Computed values

According to OFR2, Au3BCa in P-6m2, #187 (remark: doubtful: it includes the strain energy of another functional's geometry) has an E_f of -0.10 eV atom⁻¹.
According to r2SCAN+U, AsNa3Ni3O8 in P-1, #2 has a m_e* (DOS) of 3.3 m_0, a 300 K effective density of conduction-band states N_C of 1.5e+20 per cm³, an energy offset of the next same-spin conduction band of 0.07 eV, an energy separation to the opposite-spin conduction band minimum of 1.71 eV, an effective mass of a hole (m*_h) of 2.2 m_0 and a valence-band density-of-states effective mass of 4.0 m_0.